Simulation summary

Tl2AgGa3Al4S12 [P21], temperature: 150; DFT-r2SCAN; highest principal lattice thermal conductivity (LTC) at 150 K from an r2SCAN phonon BTE calculation 0.86 W/(m·K); isotopically pure average lattice thermal conductivity at 150 K (r2SCAN, BTE) 0.61 W/(m·K); fractional four-phonon contribution to the inverse lifetime of heat-carrying phonons at 150 K from Boltzmann transport theory at the r2SCAN level 10.4 %; mean free path above which phonons carry half of the heat at 150 K (Boltzmann transport, r²SCAN) 4.2 nm; κ_lat along the a axis at 150 K from the phonon Boltzmann equation in r2SCAN 0.48 W/(m·K); lattice thermal conductivity along the b axis at 150 K (BTE, r2SCAN) 0.86 W/(m·K)